DFT results

ZrHfTi2O8 (P-1) was studied in CHGNet 0.3.0 (machine-learned potential), where its cell volume V equals 141.6 Å³, its number of formula units Z equals 1 and its volume per atom equals 11.80 Å³.

UO2Br (Cmcm) was studied in MACE-MPA-0+D3(BJ) (machine-learned potential), where its cell volume V equals 330.5 Å³ and its number of formula units Z equals 4.

W4Si7Ge (Imm2) was studied in r2SCAN+SOC, where its volume of the conventional unit cell equals 326.7 Å³, its number of formula units Z equals 2 and its volume per atom equals 13.61 Å³.

CaGa4S7 (Pmn21) was studied in r2SCAN, where its volume of the unit cell (Z = 2) equals 572.9 Å³.

Within PBEsol, Y2Ru3Fe3Si4 (P2/m) is found to have a cell volume V of 176.1 Å³ and a number of formula units Z of 1.

Within PBEsol, HgB2CSn (Pmn21) is found to have a unit cell volume (Z = 2) of 155.7 Å³.

Within r2SCAN, Na2SrZn2O4 (C2/m) is found to have a cell volume (18 atoms) of 260.8 Å³.

Within r2SCAN, Sr4Pd3Ge (Pmm2) is found to have a cell volume V of 227.1 Å³ and a number of atoms in the cell of 8.

Within PBE, TiGeSi (Cmcm) is found to have a unit cell volume of 184.4 Å³, a number of atoms in the cell of 12 and a volume per atom of 15.37 Å³.

LiLaZrTiO6 (P2/m) was studied in PBE+U, where its volume of the unit cell (10 atoms) equals 127.1 Å³.

KCu3Se2 (P-3m1) was studied in PBEsol (remark: doubtful: two programs disagree under PBEsol), where its unit cell volume equals 147.4 Å³ and its number of formula units Z equals 1.

LaRuSi2P (I4mm) was studied in r2SCAN, where its conventional cell volume (Z = 2) equals 179.2 Å³ and its volume per atom equals 17.92 Å³.

Within rigid-ion Morse (force field), alpha-quartz silicon(IV) oxide is found to have a volume of the unit cell of 114.1 Å³ and a number of atoms in the cell of 9.

MnFe2Ni (P-6m2) was studied in PET-OMat-S (machine-learned potential), where its unit cell volume (Z = 1) equals 42.04 Å³.

Within PET-OMAD-S+D3(BJ) (machine-learned potential), In3PAsSb (Imm2) is found to have a cell volume V (12 atoms) of 339.5 Å³.

Ir2O3F (P321) was studied in r2SCAN, where its unit cell volume equals 197.1 Å³ and its number of formula units Z equals 3.

Tl2SiSe3 (P-1) was studied in SevenNet-0 (machine-learned potential), where its conventional cell volume equals 394.1 Å³ and its number of atoms in the cell equals 12.

Hf3Ni2Si3 (Cmcm) was studied in r2SCAN, where its cell volume V (Z = 4) equals 481.9 Å³.

K2N2F (C2/m) was studied in HSE06, where its volume of the conventional unit cell equals 189.0 Å³ and its number of atoms in the cell equals 10.

Within r2SCAN+rVV10, Sb3Te2Se2 (C2/m) is found to have a cell volume V (Z = 2) of 427.6 Å³ and a volume per atom of 30.54 Å³.

Within r2SCAN, CuReO4 (copper(I) perrhenate) (I-4) is found to have a volume of the unit cell of 273.4 Å³ and a number of atoms in the cell of 12.

Within GFN1-xTB (tight binding), GaAl2As3 (Immm) is found to have a unit cell volume of 209.8 Å³, a number of formula units Z of 2 and a volume per atom of 17.48 Å³.

MgGa10O16 (R3m) was studied in r2SCAN, where its cell volume V (hexagonal axes) equals 841.6 Å³ and its number of formula units Z equals 3.

Cd2SeTe (P3m1) was studied in optB88-vdW, where its unit-cell volume equals 130.6 Å³ and its number of atoms in the cell equals 4.